## Fe$_{6}$ZnInN$_{2}$ (R-3m)
r2SCAN meta-GGA results
net magnetization: 0.03 μ_B/atom

## Mo2O8RbSb (Pcca)
r2SCAN+rVV10 results
net magnetization: 0.00 μ_B/atom

## La2TeI2 (R-3m)
optB86b-vdW results
net magnetization: 0.00 μ_B/atom

## HfMo$_{2}$ (P6$_{3}$/mmc)
r2SCAN meta-GGA results
net magnetization: 0.00 μ_B/atom

## Ca$_{2}$VO$_{3}$I (P2$_{1}$/m)
r2SCAN meta-GGA results
net magnetization: 0.00 μ_B/atom

## AgNbCl$_{6}$ (R3)
r2SCAN+rVV10 results
net magnetization: 0.00 μ_B/atom

## PbSc$_{2}$S$_{4}$ (Pnma)
HSEsol results
net magnetization: 0.00 μ_B/atom

## monoclinic KClO$_{3}$
r2SCAN+rVV10 results
net magnetization: 0.00 μ_B/atom